At the r²SCAN+rVV10 level, Bi2Sn4P [R-3m, #166] shows a real dielectric function ε1(633 nm) of -39 and an imaginary part of the dielectric function at 633 nm of 28.

At the r²SCAN+rVV10 level, the Ti6O(0001) (P-31c)/Ni3Si(111) (Pm-3m) interface shows a work of separation W_sep of 5.23 J m⁻², a shortest distance across the interface of 2.37 Å and a contact potential difference Φ(film) − Φ(substrate) of -0.243 eV.

At the r²SCAN+rVV10 level, ZnLa3O [Cmcm, #63] shows a number of electrons in occupied 5d states per La atom of 2.2, an occupied La 5d band center relative to the Fermi level of -1.48 eV, a number of electrons in occupied 4f states per La atom of 0.1, an occupied La 4f band center relative to the Fermi level of -1.79 eV, a number of electrons in occupied 3d states per Zn atom of 9.9 and an occupied Zn 3d band center relative to the Fermi level of -7.08 eV.

According to r²SCAN, La3SCl3 [Pm-3m] has an energy width ΔE of the transparent range above the lowest plasmon resonance of 1.71 eV, a spectral width of the hyperbolic region of 0.00 eV, a CIE 1976 a,b chroma of 11, a lightness index L* of 68, a CIELAB a* of 7 and a b* of -8.5.

At the r²SCAN level, Au10Ag2Sr [Fmmm, #69] shows an interband imaginary permittivity ε″ at 0.5 eV of 114, an interband imaginary permittivity ε″ at 0.75 eV of 64, an interband imaginary permittivity ε″ at 1 eV of 45, an interband imaginary permittivity ε″ at 1.25 eV of 26, an interband imaginary permittivity ε″ at 1.5 eV of 17 and an interband imaginary permittivity ε″ at 2 eV of 8.5.

According to r²SCAN, Cu4SiP8 [I4_1/a, #88] has an rms atomic displacement of copper per Cartesian direction at 0 K of 0.049 Å, an rms atomic displacement of silicon per Cartesian direction at 0 K of 0.047 Å and an rms atomic displacement of phosphorus per Cartesian direction at 0 K of 0.047 Å.

At the vdW-DF3-opt1 level, Bi2TiHf3As2 [P-6m2, #187] shows a D(E) averaged from about 0.4 eV below to about 0.4 eV above EF of 0.385 states/eV per atom.

According to r²SCAN, CaMgCu4 [F-43m] has a free-carrier plasma energy without interband screening of 5.61 eV, a position of the lowest plasmon resonance of 8.99 eV, a Q_LSP (−ε′/ε″) at 633 nm of 1.2, a solar energy absorption of an opaque layer of 27 %, a VLT (10 nm film) of 38 % and a mean imaginary part of the interband dielectric function from 800 to 2500 nm of 33.

At the r²SCAN shifted to the HSE06 gap level, MgGd2Na2Si4O12F2 [P2_1/c, #14] shows a refractive index along the b axis at 589 nm of 1.62, a RI at 589 nm (5° from the c axis) of 1.64 and a refractive index at 589 nm for light polarized almost perpendicular to the bc plane of 1.65.

According to PBEsol, the (10-10) surface of Ba2Cu6P3 [P-62m] (20.0 Å film) (remark: doubtful: the cells may differ in a second way, such as a distortion that only some of them made, so their differences needn't come from the stated change) has a surface energy γ of 0.52 J m⁻².

According to r²SCAN+U, InCoSr2O5 [Cmc2_1, #36] has a net magnetic moment μ of 0.00 Bohr magnetons per atom.

According to r²SCAN, CuMnLaSi2 [I-4m2, #119] has a net magnetic moment μ of 0.78 Bohr magnetons per atom.

At the r²SCAN with spin–orbit coupling level, positive charge carriers (holes) in CdAsP [I2_12_12_1, #24] (remark: The undoped crystal's own electrons and holes change the coefficient by 10 μV/K or more up to 10¹⁸ per cm³ at 900 K, and the second set's often at heavier doping and lower temperature too. Those values hang on the gap, and on giving electrons and holes the same relaxation time. r2SCAN usually makes a gap too narrow. HSE06 gives these bands a gap of 1.16 eV) shows a Seebeck coefficient S at T = 900 K and doping concentration 1e+18 cm⁻³ of 358 μV/K, a Seebeck coefficient S at T = 900 K and doping concentration 1e+19 cm⁻³ of 461 μV/K, a Seebeck coefficient S at T = 900 K and doping concentration 1e+20 cm⁻³ of 271 μV/K and a Seebeck coefficient S at T = 900 K and doping concentration 1e+21 cm⁻³ of 102 μV/K.

At the r²SCAN+rVV10 shifted to the HSE06 gap level, Sr3S5H4 [P-3m1, #164] shows an ordinary refractive index at 589 nm of 1.92 and a refractive index along the c axis at 589 nm of 1.90.

At the r²SCAN+rVV10 level, the TaP(001) (I4_1md)/HfB12(100) (Fm-3m) interface shows a shortest distance across the interface of 2.15 Å.

According to r²SCAN, ZnHgP2O7 [C2, #5] has an effective mass of electrons at an angle of 18° to [101] of 0.44 m_0, an electron mass parallel to the b-axis of 0.48 m_0 and an effective mass of electrons at an angle of 4° to [10−1] of 0.64 m_0.

According to r²SCAN+rVV10 with HSE06 band edges, a GeO2(110) (P4_2/mnm)/BaZnO2(10-12) (P3_121) junction, coincidence cell 3 has a valence band offset Ev(film) − Ev(substrate) of -0.552 eV and a conduction band offset Ec(film) − Ec(substrate) of -0.782 eV.

At the r²SCAN level, In2Au3Ag3 [Pmmm, #47] shows a number of electrons in occupied 4d states per Ag atom of 9.8, an occupied Ag 4d band center relative to the Fermi level of -5.05 eV, a number of electrons in occupied 5d states per Au atom of 9.7, an occupied Au 5d band center relative to the Fermi level of -4.77 eV, a number of electrons in occupied 5s states per In atom of 1.4 and an occupied In 5s band center relative to the Fermi level of -6.07 eV.

According to r²SCAN, In2BaO4 [P2_1/c, #14] has a bulk modulus of 125 GPa.

At the HSE06 with spin–orbit coupling level, holes in Cu2SiSe3 [Cmc21] shows a largest ratio of power factor to scattering time at 300 K of 12 ×10¹⁰ W/(m K² s), a largest ratio of power factor to scattering time at 600 K of 30 ×10¹⁰ W/(m K² s) and a largest ratio of power factor to scattering time at 900 K of 48 ×10¹⁰ W/(m K² s).

At the r²SCAN+rVV10 level, C12H9Cl4N2O2 [P-1] shows a number of electrons in occupied 2p states per N atom of 3.2, a centre of gravity of the occupied N 2p states with respect to the top of the valence band of -6.39 eV, a number of electrons in occupied 3p states per Cl atom of 5.0 and a centre of gravity of the occupied Cl 3p states with respect to the top of the valence band of -4.42 eV.

At the r²SCAN level, Pt2NiY3 [P2_1/m, #11] shows a cell volume per atom of 21.5 Å^3/atom.

At the r²SCAN+rVV10 with HSE06 band edges level, the 2D heterostructure MoO3/HfNBr (remark: unreliable, as it has next to no gap; this method failed a lab check: barrier for holes) shows a valence band offset Ev(bottom layer) − Ev(top layer) of 2.16 eV.

At the r²SCAN+rVV10 level, a statistically disordered mixed crystal of Ge0.625Sn0.375S [Pnma, #62] shows a mixing energy of 6.3 meV/atom, a regular solution parameter Ω of 0.054 eV per shared site, a ρ of 4.50 g/cm^3 and an excess volume relative to Vegard's law of 0.6 %.

According to r²SCAN, Ca2ScSbO6 [P21/c] has a centre wavenumber of the strongest Raman band of 750 cm-1, a percent of the area under the Raman spectrum due to the strongest band of 29, a scattering efficiency per unit path length and solid angle of the strongest Raman peak of 89 ×10⁻⁹ per cm per sr, a summed Raman efficiency ΣS_i (all peaks) of 300 ×10⁻⁹ per cm per sr and an isotropic average of the electronic dielectric tensor of 3.89.

According to r²SCAN, Pd3BaSi2 [P6/mmm, #191] has a number of electrons in occupied 5p states per Ba atom of 6.0, an occupied Ba 5p band center relative to the Fermi level of -13.90 eV, a number of electrons in occupied 4d states per Pd atom of 9.3, an occupied Pd 4d band center relative to the Fermi level of -3.83 eV, a number of electrons in occupied 3p states per Si atom of 3.0 and an occupied Si 3p band center relative to the Fermi level of -3.71 eV.

At the r²SCAN level, TlNbV2O8 [Pnma] shows an average QTAIM atomic volume of Tl of 30.8 Å³, an average QTAIM atomic volume of Nb of 8.9 Å³, an average QTAIM atomic volume of V of 7.7 Å³ and an average QTAIM atomic volume of O of 16.5 Å³.

At the r²SCAN+rVV10 level, Y6TeSe5 [C2/m] shows an interband imaginary permittivity ε″ at 0.5 eV of 42, an interband imaginary permittivity ε″ at 0.75 eV of 28, an interband imaginary permittivity ε″ at 1 eV of 29, an interband imaginary permittivity ε″ at 1.25 eV of 12, an interband imaginary permittivity ε″ at 1.5 eV of 6.7 and an interband imaginary permittivity ε″ at 2 eV of 3.4.

At the r²SCAN level, NaCaTmF6 [P3] shows a mh (∥ ab) of 11 m_0 and a mh* along c of 5.7 m_0.

At the r²SCAN level, Sn2InFe3 [P6/mmm, #191] shows a ΔEf of 0.05 eV/atom.

According to r²SCAN, the (110) surface of Hf2Nb9Tc [P4/mmm] has a surface energy γ of 2.19 J m⁻².

According to EAM (force field), Co5PdPt2 [R3m] (remark: without LO-TO splitting) has a top zone-centre optical mode of 305 cm-1.